First-principles data

PBEsol predicts that In3Ga3N4Sb2 in P3m1 has a unit cell volume (12 atoms) of 212.1 Å³. PET-MAD-S 1.6 (machine-learned potential) predicts that monoclinic Ga2Al3InN6 in Pm, monoclinic has a unit cell volume (Z = 1) of 138.3 Å³. r2SCAN+SOC gives hexagonal Zr2Hf in P6/mmm, hexagonal a unit cell volume of 67.84 Å³ and a number of atoms in the cell of 3. r²SCAN predicts that orthorhombic TiZrRb4P4 in I222, orthorhombic has a unit cell volume of 667.5 Å³ and a number of formula units Z of 2. r²SCAN predicts that Zr2Fe12P7 in P-6 has a unit cell volume (Z = 1) of 246.3 Å³. PBEsol gives BaAuSn in P-6m2 a unit cell volume of 87.80 Å³ and a number of formula units Z of 1. r²SCAN predicts that monoclinic Zr2HfYP4 in P2/m, monoclinic has a unit cell volume (8 atoms) of 153.9 Å³ and a volume per atom of 19.24 Å³. PET-OMAD-S (machine-learned potential) gives β-dimagnesium silicide a unit cell volume of 252.7 Å³ and a number of atoms in the cell of 12. r²SCAN predicts that orthorhombic PaCuLiO4 in Imma, orthorhombic has a unit cell volume (28 atoms) of 370.4 Å³ and a volume per atom of 13.23 Å³. LDA gives rhombohedral CdMgSSe in R3m, rhombohedral a unit cell volume (hexagonal axes) of 293.0 Å³ and a number of formula units Z of 3. PBEsol gives tetragonal Ga3Cr4Hf in P4/mmm, tetragonal a unit cell volume (Z = 1) of 113.5 Å³. PBEsol gives orthorhombic Ir4ZrHf3Ca2 in C222, orthorhombic a unit cell volume of 431.6 Å³, a number of formula units Z of 2 and a volume per atom of 21.58 Å³. rev-vdW-DF2 predicts that rhombohedral ZnAs2Cl2 in R-3m, rhombohedral has a unit cell volume (hexagonal axes, 15 atoms) of 358.1 Å³ and a volume per atom of 23.87 Å³. HSE06 predicts that Pb4CGe3 in P3m1 has a unit cell volume of 221.2 Å³ and a number of atoms in the cell of 8. LDA gives trigonal zirconium(IV) telluride in P-3m1, trigonal a unit cell volume (Z = 1) of 83.02 Å³ and a volume per atom of 27.67 Å³. HSEsol gives alpha-rubidium azide in I4/mcm, tetragonal a unit cell volume of 291.1 Å³ and a number of formula units Z of 4. PBEsol predicts that trigonal Ta2Mg4O9 in P-3, trigonal has a unit cell volume (Z = 2) of 335.7 Å³. PBEsol gives tetragonal In2Cu4TiSc in I4mm, tetragonal a unit cell volume of 498.6 Å³ and a number of formula units Z of 4. r²SCAN gives cubic ZnNi4Hf in F-43m, cubic a unit cell volume (24 atoms) of 298.3 Å³. PBEsol gives tetragonal Cd2Pt3Fe in P4/mmm, tetragonal a unit cell volume of 93.41 Å³ and a number of formula units Z of 1. PET-OMAD-S (machine-learned potential) predicts that monoclinic Ti3VSi2Ge2 in Pm, monoclinic has a unit cell volume (Z = 1) of 116.9 Å³. r²SCAN gives cubic Cr3Mo3C in Fd-3m, cubic a unit cell volume of 1413 Å³ and a number of formula units Z of 16. r2SCAN+rVV10 predicts that tetragonal Cu2Bi2YO4S2 in I4/mmm, tetragonal has a unit cell volume of 345.8 Å³, a number of formula units Z of 2 and a volume per atom of 15.72 Å³. r²SCAN predicts that monoclinic Al2Pd2O7 in C2/m, monoclinic has a unit cell volume of 534.6 Å³ and a number of atoms in the cell of 44. SevenNet-0 (machine-learned potential) predicts that Hf2CO in P4/nmm has a unit cell volume (Z = 2) of 96.84 Å³ and a volume per atom of 12.11 Å³. r2SCAN+rVV10 gives monoclinic In2AuAgSe4 in Pc, monoclinic a unit cell volume (Z = 2) of 435.8 Å³. r2SCAN+rVV10 gives orthorhombic BeRbP in Pnma, orthorhombic a unit cell volume (12 atoms) of 290.4 Å³ and a volume per atom of 24.20 Å³. Stillinger-Weber (force field) gives cubic Hg4Se3S in P-43m, cubic a unit cell volume of 218.8 Å³ and a number of formula units Z of 1. r²SCAN predicts that YHfTaB6 in P-6m2 has a unit cell volume (9 atoms) of 91.62 Å³ and a volume per atom of 10.18 Å³. r²SCAN predicts that tetragonal VLuS4 in I41/amd, tetragonal has a unit cell volume of 556.1 Å³ and a number of atoms in the cell of 24. PBE predicts that cubic AlTi3N4 in Pm-3m, cubic has a unit cell volume of 75.20 Å³, a number of atoms in the cell of 8 and a volume per atom of 9.400 Å³. r²SCAN gives orthorhombic W3Zr2B3 in Cmcm, orthorhombic a unit cell volume (160 atoms) of 2091 Å³.